AuAg4CuSn4 (Pm), under 1 GPa pressure by GGA-PBEsol => largest Sn–ligand distance in the first coordination shell 3.246 angstrom, change in cell volume -1.189 %
SnSi3 (Cm), +1.5% biaxial strain in the (001) plane by HSE06 hybrid DFT => largest Sn–ligand distance in the first coordination shell 2.610 angstrom, ε_zz (z normal to the (001) plane) -0.932 %